First-principles data

GaAl2NP2 in P3m1 by DFT-PBE => enthalpy of formation -0.5 eV atom⁻¹
Li<sub>4</sub>(OH)<sub>3</sub>Cl in P2<sub>1</sub>/m, monoclinic by DFT-r2SCAN => enthalpy of formation -1.7 eV atom⁻¹